Nb1 O8 Rb3 (I-42m) | SevenNet-0 (machine-learned potential) | cell volume (Z = 2): 432.9 Å³ | volume per atom: 18.04 Å³
F2 Rb6 S1 Te1 (Fm-3m) | hybrid DFT (HSE06) | unit cell volume: 1298 Å³ | number of formula units Z: 4 | volume per atom: 32.45 Å³
Ti2MoSb (P4/mmm) | DFT (r2SCAN) | cell volume V (4 atoms): 69.03 Å³
Y3ThPa3Ge2Si11 (Pm) | DFT (r2SCAN) | cell volume (20 atoms): 393.6 Å³
Ge2Sn3 (Imma) | DFT (r2SCAN) | cell volume V: 602.5 Å³ | number of atoms in the cell: 20
Bi2MoO6 (C2/m) | r²SCAN+rVV10 | unit-cell volume (Z = 4): 487.4 Å³ | volume per atom: 13.54 Å³
La3CoC4 (P-1) | MACE-MPA-0 (machine-learned potential) | unit cell volume (8 atoms): 136.1 Å³
C3 Ta1 Ti5 (C2/m) | DFT (r2SCAN) | conventional cell volume (Z = 4): 477.7 Å³
Ga3 O6 Tl1 (Pna2₁) | DFT (r2SCAN) | unit cell volume (40 atoms): 452.8 Å³
Ge1 Ti1 W1 (P4/nmm) | mBEEF | conventional cell volume: 95.02 Å³ | number of formula units Z: 2
Ag1 Cu1 Pd1 Zn1 (P4mm) | DFT-PBEsol | volume of the conventional unit cell (Z = 1): 55.77 Å³
Mg3ZnTe (R3m) | r²SCAN+rVV10 | conventional cell volume (hexagonal axes, Z = 3): 348.3 Å³
Ta5Mo2 (R-3m) | PET-OMat-S (machine-learned potential) | unit cell volume (hexagonal axes, 21 atoms): 366.3 Å³
Cu1 Ni1 S1 Se1 (P3m1) | DFT-PBEsol | cell volume V (12 atoms): 199.2 Å³
CuS (Amm2) | DFT-PBEsol | conventional cell volume: 194.8 Å³ | number of atoms in the cell: 12 | volume per atom: 16.23 Å³
As1 B2 V2 (Cmmm) | DFT-PBE | unit cell volume: 104.7 Å³ | number of formula units Z: 2 | volume per atom: 10.47 Å³
Ca2 O7 Ta2 (C2/m) | DFT (r2SCAN) | cell volume V: 355.4 Å³ | number of atoms in the cell: 22
Cu1 In1 Pb1 Se1 Te3 (P1) | hybrid DFT (HSE06) | conventional cell volume: 227.6 Å³ | number of atoms in the cell: 7
Ca2 Cd1 S3 (Immm) | DFT (r2SCAN) | unit cell volume: 282.5 Å³ | number of atoms in the cell: 12 | volume per atom: 23.54 Å³
Hf6Cd4Tl2N3 (P-3m1) | DFT (r2SCAN) | conventional cell volume: 548.4 Å³ | number of formula units Z: 2
Pd1 S2 Se2 (P-1) | DFT (r2SCAN) | unit cell volume (Z = 1): 105.8 Å³ | volume per atom: 21.15 Å³
Ge2 Te3 (C2/m) | r²SCAN+rVV10 | cell volume: 705.8 Å³ | number of formula units Z: 4
Cd3 Mg2 Se5 (I-4m2) | OFR2 | unit cell volume (20 atoms): 543.1 Å³
Te3SeO8 (P-1) | r²SCAN+D4 | cell volume V (Z = 2): 353.0 Å³
As1 La1 Rh1 (P6₃/mmc) | rev-vdW-DF2 | conventional cell volume: 133.4 Å³ | number of atoms in the cell: 6 | volume per atom: 22.24 Å³
As4 La5 Sb1 (Immm) | DFT-PBEsol | unit cell volume (20 atoms): 590.1 Å³
wurtzite ZnTe (P6₃mc) | PET-MAD-S 1.6 (machine-learned potential) | unit-cell volume: 114.1 Å³ | number of atoms in the cell: 4
Hf2 In1 O8 Ta1 (I-42m) | DFT (r2SCAN) | cell volume V (Z = 2): 271.0 Å³
Fe1 O6 Pd1 Te1 (P312) | r²SCAN+U | conventional cell volume: 102.1 Å³ | number of formula units Z: 1
Cd1 N2 Si1 (P-6m2) | r²SCAN+rVV10 | unit cell volume: 56.56 Å³ | number of formula units Z: 1 | volume per atom: 14.14 Å³
In4 Ti3 (P4/mbm) | DFT (r2SCAN) | volume of the conventional unit cell (14 atoms): 297.5 Å³
Al4 Li3 Rh1 (Im-3m) | DFT (r2SCAN) | unit cell volume (16 atoms): 221.1 Å³